Computed values

- AgMgGaSe3 (Cm): r2SCAN+rVV10 shifted to the HSE06 gap long-wavelength refractive index 2.47, high-frequency dielectric constant 6.08, optical constant n at 589 nm 2.64, Δn (long-wavelength limit) 0.032, 589 nm birefringence 0.445, energy at which direct absorption first reaches 1 per micrometre 1.49 eV
- monoclinic NaC6O2Br4 (P21/c, no. 14): r2SCAN+rVV10 shifted to the HSE06 gap long-wavelength refractive index 2.12, high-frequency dielectric constant 4.50, optical constant n at 589 nm 1.98, Δn (long-wavelength limit) 0.252, 589 nm birefringence 1.134, energy at which direct absorption first reaches 1 per micrometre 1.33 eV
- orthorhombic NbF5 (Pmc21, no. 26): r2SCAN+rVV10 shifted to the HSE06 gap long-wavelength refractive index 1.52, high-frequency dielectric constant 2.31, optical constant n at 589 nm 1.53, Δn (long-wavelength limit) 0.018, 589 nm birefringence 0.019, Abbe coefficient 53
- tetragonal TlAcTa2O7 (P4/mmm, no. 123): r2SCAN shifted to the HSE06 gap long-wavelength refractive index 2.05, high-frequency dielectric constant 4.22, optical constant n at 589 nm 2.10, Δn (long-wavelength limit) 0.057, 589 nm birefringence 0.058, Abbe coefficient 34
- monoclinic Si(PO4)(OH) (C2/c, no. 15): r2SCAN shifted to the HSE06 gap long-wavelength refractive index 1.65, high-frequency dielectric constant 2.71, optical constant n at 589 nm 1.66, Δn (long-wavelength limit) 0.036, 589 nm birefringence 0.036, Abbe coefficient 100
- orthorhombic AgHBr (Fmmm, no. 69): r2SCAN+rVV10 shifted to the HSE06 gap long-wavelength refractive index 1.93, high-frequency dielectric constant 3.73, optical constant n at 589 nm 2.00, Δn (long-wavelength limit) 0.057, 589 nm birefringence 0.072, Abbe coefficient 18
- monoclinic C13H8CuN7S (P21/m, no. 11): r2SCAN+rVV10 shifted to the HSE06 gap long-wavelength refractive index 2.21, high-frequency dielectric constant 4.90, optical constant n at 589 nm 1.99, Δn (long-wavelength limit) 0.309, 589 nm birefringence 0.956, energy at which direct absorption first reaches 1 per micrometre 1.42 eV
- Ca4BiSbS (I4mm): r2SCAN shifted to the HSE06 gap+SOC long-wavelength refractive index 3.00, high-frequency dielectric constant 8.99, optical constant n at 589 nm 3.59, Δn (long-wavelength limit) 0.195, 589 nm birefringence 0.080, energy at which direct absorption first reaches 1 per micrometre 1.39 eV
- pyrite PtP2: r2SCAN shifted to the HSE06 gap long-wavelength refractive index 3.98, high-frequency dielectric constant 15.8, optical constant n at 589 nm 5.05, energy at which direct absorption first reaches 1 per micrometre 2.12 eV, computed E_onset − Eg 0.43 eV, energy at which direct absorption first reaches 10 per micrometre 2.38 eV
- triclinic C13H10BrF3N2O2 (P-1, no. 2): r2SCAN+rVV10 shifted to the HSE06 gap long-wavelength refractive index 1.78, high-frequency dielectric constant 3.17, optical constant n at 589 nm 1.85, Δn (long-wavelength limit) 0.507, 589 nm birefringence 0.623, Abbe coefficient 13
- triclinic Ni4Mo4O17(O2) (P1, no. 1): r2SCAN+U shifted to the HSE06 gap long-wavelength refractive index 1.93, high-frequency dielectric constant 3.74, optical constant n at 589 nm 2.02, Δn (long-wavelength limit) 0.105, 589 nm birefringence 0.150, energy at which direct absorption first reaches 1 per micrometre 2.20 eV
- β-NaGaO2: r2SCAN shifted to the HSE06 gap long-wavelength refractive index 1.66, high-frequency dielectric constant 2.76, optical constant n at 589 nm 1.69, Δn (long-wavelength limit) 0.007, 589 nm birefringence 0.008, Abbe coefficient 37